LiYS2 (space group R-3m)
functional: PBEsol
volume of the conventional unit cell (hexagonal axes): 235.2 Å³
number of atoms in the cell: 12

Fe2MnNi (space group P4/mmm)
functional: MACE-MPA-0 (machine-learned potential)
unit cell volume (12 atoms): 133.9 Å³

monoclinic Nb3NiO8 (space group No. 8)
functional: r2SCAN
cell volume: 313.9 Å³
number of formula units Z: 2

monoclinic Sb6SSe4Te4 (space group No. 8)
functional: r2SCAN+D3(BJ)
unit cell volume (Z = 2): 881.8 Å³

K8Ba7Nb8PoS32 (space group P1)
functional: r2SCAN
unit cell volume (56 atoms): 1676 Å³

orthorhombic PdTe2 (space group No. 61)
functional: rev-vdW-DF2
cell volume (Z = 4): 293.9 Å³
volume per atom: 24.49 Å³

hexagonal Ta4Mo3 (space group No. 191)
functional: SevenNet-l3i5 (machine-learned potential)
volume of the conventional unit cell: 123.6 Å³
number of formula units Z: 1

orthorhombic SnO (space group No. 29)
functional: BEEF-vdW
unit cell volume (Z = 4): 178.7 Å³

orthorhombic CoPt2Cu3 (space group No. 63)
functional: MACE-MPA-0 (machine-learned potential)
cell volume: 317.1 Å³
number of formula units Z: 4

monoclinic Sr2InGaO5 (space group No. 14)
functional: r2SCAN
unit cell volume (Z = 4): 517.3 Å³

hcp Sc (space group P63/mmc)
functional: revTPSS
cell volume V (2 atoms): 48.34 Å³

tetragonal Zr4PdCd (space group No. 123)
functional: PBEsol
volume of the unit cell (6 atoms): 123.5 Å³
volume per atom: 20.59 Å³